DFT results

Q: What does r2SCAN meta-GGA give for hexagonal Y8PtIn3 (#186)?
A: The enthalpy of formation is -0.64 eV per atom.

Task: estimate the r2SCAN meta-GGA result for tetragonal La2Rh4CuGa3 (#115).
Answer: interband part of Im ε(ω) at a photon energy of 0.5 eV 73, interband part of Im ε(ω) at a photon energy of 0.75 eV 42, interband part of Im ε(ω) at a photon energy of 1 eV 35, interband part of Im ε(ω) at a photon energy of 1.25 eV 33, interband part of Im ε(ω) at a photon energy of 1.5 eV 27 and interband part of Im ε(ω) at a photon energy of 2 eV 24

Task: estimate the r2SCAN meta-GGA result for orthorhombic TiPd5 (#65).
Answer: width of the hyperbolic frequency range 0.00 eV and absorptive part ε2 of the interband dielectric function averaged from 800 to 2500 nm 44

Q: What does r2SCAN meta-GGA give for orthorhombic TiGe (#62)?
A: The enthalpy of formation is -0.63 eV per atom.

Task: estimate the r2SCAN meta-GGA result for rhombohedral TlCd2NpO6 (#146).
Answer: hole effective mass mh* in the (001) plane 4.2 mₑ and hole effective mass along [001] 5.4 mₑ

Task: estimate the HSE06+BSE result for Rb2PtH4 (I4/mmm) (on the lattice of K2PtH4).
Answer: lowest bright exciton energy 2.677 eV and n_BSE(589 nm) 2.080

Task: estimate the r²SCAN+U result for tetragonal Rb4U3PuO12 (#139).
Answer: enthalpy of formation -3.08 eV per atom

Task: estimate the HSE06 hybrid DFT result for K2NiF4-type Ca2GeO4 (-0.75% (001) biaxial strain).
Answer: conduction-band effective mass 0.41 mₑ

Q: What does r2SCAN meta-GGA give for cubic MgTiCoPt (#216)?
A: The V/N is 14.6 Å³/atom.

Q: What does r2SCAN meta-GGA give for orthorhombic Sc3NSe (#63)?
A: The unscreened Drude plasma energy is 3.28 eV, the lowest of the three principal unscreened plasma energies is 2.80 eV, the first (lowest) plasmon energy is 16.44 eV, the quasi-static Q_LSPR (−ε1/ε2) at 633 nm is 0.09, the solar energy absorption of an opaque layer is 55 % and the T_lum (film thickness 10 nm) is 46 %.

Q: What does MS-PBEl give for trigonal LaYCu2Si2 (#164)?
A: The calculated bandgap is 0.00 eV.

Q: What does r²SCAN+U give for tetragonal SrTi2Nb2O6 (#123)?
A: The partial DOS of Sr 4d states at EF per eV and Sr atom is 0.007, the partial DOS of Ti 3d states at EF per eV and Ti atom is 0.29, the partial DOS of Nb 4d states at EF per eV and Nb atom is 0.33 and the partial DOS of O 2p states at EF per eV and O atom is 0.025.